Calculated properties

Calculations on Ba$_{3}$Lu$_{2}$Mg$_{2}$Zn$_{3}$O$_{11}$ (F$\bar{4}$3m, #216) (temperature: 300) with Boltzmann equation in PET-MAD, on a structure that the potential relaxed and DFT didn't yield an average κ$_{L}$ at room temperature (MLIP, BTE) of 1.95 W/mK, a largest principal value of the lattice thermal conductivity tensor at room temperature (machine learning interatomic potential, phonon BTE) of 1.95 W/mK, a κ$_{L}$ along the lowest-κ direction at room temperature (MLIP, BTE) of 1.95 W/mK, a max-to-min anisotropy ratio of the phonon thermal conductivity at room temperature from BTE calculations with a machine-learned force field of 1.00, a direction-averaged LTC in the isotopically pure limit at room temperature (MLP-based phonon BTE) of 1.95 W/mK and a MLIP-predicted mean relative line width of the phonon modes at room temperature from the Peierls-Boltzmann equation of 3.26 %.